Simulation summary

| Formula | Space group | Method | Phonon mean free path at 50% cumulative lattice thermal conductivity at 300 K (BTE, r2SCAN+U) [nm] | r2SCAN+U BTE 4ph share of heat-carrying phonon scattering at T = 300 K [%] |
|---|---|---|---|---|
| AsCoO6Pt | P-31c, #163 | r2SCAN+U | 65.2 | 2.9 |